DFT results

Within r2SCAN+rVV10, NaSr2AcS4 [P2/m] is found to have a cell volume V of 217.0 Å³ and a number of atoms in the cell of 8. Ag6PbO5 [I4mm] was studied in GGA-PBE, where its cell volume V (24 atoms) equals 398.9 Å³ and its volume per atom equals 16.62 Å³. Within vdW-DF-cx, AsSe₂ [No. 5] is found to have a cell volume V (Z = 8) of 577.9 Å³. ZrLiAg [P4/nmm] was studied in LDA, where its cell volume V (6 atoms) equals 104.5 Å³. Within MACE-MPA-0 (machine-learned potential), Al₃CuAu₂ [No. 164] is found to have a cell volume V of 94.05 Å³ and a number of formula units Z of 1. Within r²SCAN, ReGdLiH₆ [No. 160] is found to have a cell volume V (hexagonal axes) of 261.6 Å³ and a number of atoms in the cell of 27. Within PET-MAD-S 1.6 (machine-learned potential), In4As3Sb [P-43m] is found to have a cell volume V (8 atoms) of 239.8 Å³. Within GGA-PBE, InCa₂N [No. 63] is found to have a cell volume V of 358.1 Å³, a number of atoms in the cell of 16 and a volume per atom of 22.38 Å³. Within r2SCAN+rVV10, Hg₄MgTe₅ [No. 119] is found to have a cell volume V of 689.0 Å³ and a number of formula units Z of 2. LiInO [No. 123] was studied in AM05, where its cell volume V (Z = 1) equals 40.08 Å³. Bi₂Si₃O₉ [No. 176] was studied in r2SCAN+rVV10, where its cell volume V (28 atoms) equals 377.7 Å³. Within PET-OMat-S (machine-learned potential), CuRhIr₂ [No. 25] is found to have a cell volume V (Z = 1) of 55.23 Å³.